r2SCAN meta-GGA predicts that MgCuAu2 [Fm-3m] has a partial DOS of Cu 3d states at EF per eV and Cu atom of 0.091 and a partial DOS of Au 5d states at EF per eV and Au atom of 0.055.
r2SCAN meta-GGA predicts that La3BC2Br2 [Pnma] has a partial DOS of La 5d states at EF per eV and La atom of 0.29, a partial DOS of La 4f states at EF per eV and La atom of 0.045, a partial DOS of B 2p states at EF per eV and B atom of 0.096, a partial DOS of C 2p states at EF per eV and C atom of 0.042 and a partial DOS of Br 4p states at EF per eV and Br atom of 0.013.
r2SCAN+U predicts that NbO8Ti3 [P2/m, monoclinic] has a partial DOS of Ti 3d states at EF per eV and Ti atom of 0.86, a partial DOS of Nb 4d states at EF per eV and Nb atom of 0.94 and a partial DOS of O 2p states at EF per eV and O atom of 0.034.
r2SCAN meta-GGA predicts that ordered CuTe0.25Se0.75 [Pmn21, orthorhombic] has a partial DOS of Cu 3d states at EF per eV and Cu atom of 0.46, a partial DOS of Te 5s states at EF per eV and Te atom of 0.012, a partial DOS of Te 5p states at EF per eV and Te atom of 1.14 and a partial DOS of Se 4p states at EF per eV and Se atom of 0.79.
r2SCAN meta-GGA gives Al7Sr8 [P213, cubic] a partial DOS of Sr 4d states at EF per eV and Sr atom of 0.18 and a partial DOS of Al 3p states at EF per eV and Al atom of 0.13.
r2SCAN+rVV10 gives Ba5P5I3 [C2/m] a partial DOS of Ba 5d states at EF per eV and Ba atom of 0.095, a partial DOS of P 3p states at EF per eV and P atom of 0.25 and a partial DOS of I 5p states at EF per eV and I atom of 0.007.
r2SCAN meta-GGA gives Na3NpS6Ti2 [C2/m, monoclinic] a partial DOS of Np 6d states at EF per eV and Np atom of 0.19, a partial DOS of Np 5f states at EF per eV and Np atom of 0.39, a partial DOS of Ti 3d states at EF per eV and Ti atom of 2.02 and a partial DOS of S 3p states at EF per eV and S atom of 0.095.
r2SCAN meta-GGA gives SrY2Zn3 [P4/mmm, tetragonal] a partial DOS of Sr 4d states at EF per eV and Sr atom of 0.63, a partial DOS of Y 4d states at EF per eV and Y atom of 1.15 and a partial DOS of Zn 3d states at EF per eV and Zn atom of 0.013.
r2SCAN meta-GGA gives GaNiPt [P63/mmc, hexagonal] a partial DOS of Ni 3d states at EF per eV and Ni atom of 0.44, a partial DOS of Pt 5d states at EF per eV and Pt atom of 0.21, a partial DOS of Ga 4s states at EF per eV and Ga atom of 0.028 and a partial DOS of Ga 4p states at EF per eV and Ga atom of 0.16.
r2SCAN meta-GGA predicts that HfCr3Ge2 [P63/mmc] has a partial DOS of Hf 5d states at EF per eV and Hf atom of 0.35, a partial DOS of Cr 3d states at EF per eV and Cr atom of 0.55, a partial DOS of Ge 4s states at EF per eV and Ge atom of 0.037 and a partial DOS of Ge 4p states at EF per eV and Ge atom of 0.12.
r2SCAN meta-GGA predicts that Au3Ba2In4Sb [P-4m2, tetragonal] has a partial DOS of Ba 5d states at EF per eV and Ba atom of 0.49, a partial DOS of Au 5d states at EF per eV and Au atom of 0.077, a partial DOS of In 5s states at EF per eV and In atom of 0.042, a partial DOS of In 5p states at EF per eV and In atom of 0.43, a partial DOS of Sb 5s states at EF per eV and Sb atom of 0.024 and a partial DOS of Sb 5p states at EF per eV and Sb atom of 0.35.
r2SCAN meta-GGA gives Ge2Mg4PtRh [P-6m2, hexagonal] a partial DOS of Rh 4d states at EF per eV and Rh atom of 0.25, a partial DOS of Pt 5d states at EF per eV and Pt atom of 0.12, a partial DOS of Ge 4s states at EF per eV and Ge atom of 0.038 and a partial DOS of Ge 4p states at EF per eV and Ge atom of 0.27.